Within DFT-r2SCAN, orthorhombic LaRhGe<sub>2</sub> in #63 is found to have a S<sub>11</sub> at 0 K of 8.29 1/TPa, a S<sub>22</sub> at 0 K of 8.26 1/TPa, a S<sub>33</sub> at 0 K of 8.93 1/TPa, a S<sub>12</sub> at 0 K of -2.33 1/TPa, a S<sub>13</sub> at 0 K of -1.90 1/TPa and a S<sub>23</sub> at 0 K of -3.72 1/TPa.
Within DFT-r2SCAN, wurtzite boron monophosphide is found to have a sum of the 0 K compliance matrix elements S<sub>11</sub> and S<sub>12</sub> of 2.12 1/TPa, a S<sub>13</sub> at 0 K of -0.09 1/TPa and a S<sub>33</sub> at 0 K of 2.15 1/TPa.